Task: estimate the r2SCAN result for Al substituting for Ga complexed with an In vacancy in InGaZnO4 (indium gallium zinc oxide) (P2/m) (ordered mixed crystal) (remark: Al_Ga–v_In(-2) can rearrange into a lower defect; Al_Ga–v_In can rearrange into a lower defect).
Answer: metastable transition level above valence band (-1/-2) 0.42 eV

Task: estimate the HSE06 result for Al substituting for Ga complexed with interstitial F in alpha-GaN (remark: Al_Ga–F_i can rearrange into a lower defect).
Answer: metastable transition level above valence band (+1/0) 0.74 eV, metastable transition level below conduction band (+1/0) 2.46 eV, metastable transition level above valence band (0/-1) 0.68 eV and metastable transition level below conduction band (0/-1) 2.52 eV